{"compound": "BaCN2", "space_group": "R-3m, #166", "method": "DFT-r2SCAN", "net magnetic moment [μB per formula unit]": 0.00}
{"compound": "AuGePd5", "space_group": "P4/mmm, #123", "method": "DFT-r2SCAN", "total spin moment per formula unit [μB]": 0.00}
{"compound": "MnS3Zn2", "space_group": "I-4m2, #119", "method": "DFT-PBEsol", "total spin moment [μB/formula unit]": 0.00}
{"compound": "BCaCo3Cu", "space_group": "P6/mmm, #191", "method": "DFT (LDA)", "remark": "another spin order may be lower", "total spin moment [μB/formula unit]": 2.20}
{"compound": "alpha-INZr", "method": "r2SCANh", "total spin moment [μB/formula unit]": 0.00}
{"compound": "Pt8Ta3Ti", "space_group": "Amm2, #38", "method": "DFT-r2SCAN", "net moment [μB per formula unit]": 0.00}
{"compound": "FeLaMoO6", "space_group": "P21/m, #11", "method": "r2SCAN+U", "net moment [μB per formula unit]": 0.00}
{"compound": "YPd3Pt2", "space_group": "P6/mmm", "method": "DFT-r2SCAN", "magnetic moment per formula unit [μB]": 0.00}